[r²SCAN] NdOsO4 in Pna21, orthorhombic: Curie temperature without 4f moments = 299 K, mean field temperature without 4f moments = 744 K, Curie Weiss temperature without 4f moments = -702 K, magnon bandwidth = 174 meV
[r²SCAN] Sr2Ir3InSn4 in P-4m2, tetragonal: states at the Fermi level = 0.60 per eV per atom
[r2SCAN with spin–orbit coupling] CaTiSi2O7 in C2, monoclinic, conduction electrons (remark: The electrons are so heavy that they may hop rather than move in bands, which the calculation assumes): Seebeck coefficient at 600 K (doping 1e+18 per cm³) = -849 μV/K, Seebeck coefficient at 600 K (doping 1e+19 per cm³) = -651 μV/K, Seebeck coefficient at 600 K (doping 1e+20 per cm³) = -453 μV/K, Seebeck coefficient at 600 K (doping 1e+21 per cm³) = -257 μV/K
[r²SCAN] Zr4IrPd in Cmmm, orthorhombic: interband ε2 (0.5 eV) = 63, interband ε2 (0.75 eV) = 61, interband ε2 (1 eV) = 40, interband ε2 (1.25 eV) = 35, interband ε2 (1.5 eV) = 35, interband ε2 (2 eV) = 24
[r2SCAN with spin–orbit coupling] Y3Fe7Cu2 in R-3m: spin magnetisation = 0.93 T
[LDA] TiGe in P-6m2, hexagonal: net magnetic moment = 0.46 μB/atom
[r²SCAN] Sc2RuZn2 in I4/mmm: plasma frequency = 4.59 eV, rms Fermi velocity = 6.95 ×10⁵ m/s, resistivity times mean free path = 17.8 ×10⁻¹⁶ Ω m², lowest plasma frequency = 3.88 eV, highest plasma frequency = 5.74 eV, resistivity times mean free path along best axis = 10.8 ×10⁻¹⁶ Ω m²
[r²SCAN] HfCoSi in Cmcm, orthorhombic: colour CIELAB (L*) = 75, colour CIELAB (a*) = 4, colour CIELAB (b*) = 7, colour CIELAB (C*) = 8
[MACE-MPA-0 (machine-learned potential)] ZrHfNb2N4 in P3m1, trigonal: elastic constant C44 = 165.5 GPa, Poisson's ratio (Hill average) = 0.266, longitudinal speed of sound in a polycrystal = 7.645 km/s, transverse speed of sound in a polycrystal = 4.320 km/s, elastic Debye temperature = 637.3 K
[HSE06] Ra2Ca2Sb2O in I4/mmm, tetragonal: theoretical band gap = 1.00 eV
[HSE06] SrZn2AlSi in Imm2: elastic Debye temperature = 402.9 K
[r²SCAN] CaCu2SiS4 in I-42m, tetragonal, +0.8% uniaxial strain along [100]: lowest optical phonon at the zone centre (negative if imaginary) = 67.75 cm⁻¹, mean electronic relative permittivity = 6.154, long-wavelength refractive index (mean over directions) = 2.481
[r2SCAN+rVV10] ZnSeO3·H2O in P21/c, monoclinic: elastic constant (C44) = 18.7 GPa, elastic constant (C55) = 28.8 GPa, elastic constant (C66) = 16.6 GPa, elastic constant (C15) = -9.0 GPa, elastic constant (C25) = 0.8 GPa, elastic constant (C35) = -3.9 GPa
[r²SCAN] ScMn6Si6 in P6/mmm: density = 5.35 g/cm³, energy above competing phases = 2 meV/atom, cohesive energy = 4.38 eV/atom, states at Fermi level = 0.21 per eV per atom
[r²SCAN] chlorine at an interfacial interstitial position in the NiSi(100)/Si(111) contact, 0.65×10¹⁴ per cm² (remark: another sort of site lies lower; an idealized interface; this method failed its lab check): shift of the electron barrier (doped less clean) = 0.08 eV
[HSE06] NaY(PO4)F in C2/m, monoclinic, Na vacancy (VNa) (remark: further charges may be stable): transition level above valence band (0/-1) = 0.67 eV, transition level below conduction band (0/-1) = 6.85 eV
[r2SCAN+rVV10] I41/amd Sn(110) on P63mc GaN(10-10): shortest distance across = 2.23 Å, interface dipole = 0.10 eV
[r²SCAN] Cu2NiPSe4 in P1, triclinic: formation energy = -0.16 eV/atom
[r2SCAN+rVV10] Rb4CaCr3Cl12 in R-3, rhombohedral: largest atomic moment = 3.44 μB, magnetisation = 0.27 T, lead of parallel spins over the best other order = 31 meV per magnetic atom
[r²SCAN] Zn2(SeO3)F2 in Pnma, orthorhombic, at 600 K: lattice thermal conductivity (a) = 1.7 W/(m K), lattice thermal conductivity (b) = 2.6 W/(m K), lattice thermal conductivity (c) = 1.6 W/(m K)
[r²SCAN] Tl2Ba4Cu2HgO10 in I4/mmm, tetragonal: Neel temperature = 181 K, mean field temperature = 375 K, Curie Weiss temperature = -304 K, magnon bandwidth = 534 meV, fastest magnon speed = 150 km/s
[r2SCAN+rVV10] LiPbLaSe3 in P21/m, monoclinic: electrons per atom (filled shells, Se 4p) = 4.8, band centre from the valence band top (filled shells, Se 4p) = -1.92 eV
[r²SCAN] BaCu2Sb2 in I4/mmm, tetragonal, Mössbauer hyperfine parameters of 121Sb: mean isomer shift against InSb = 0.38 mm/s
[r²SCAN] Sr3Co2TaO9 in C2, monoclinic: mean spins with what they induce (Co) = 3.31 μB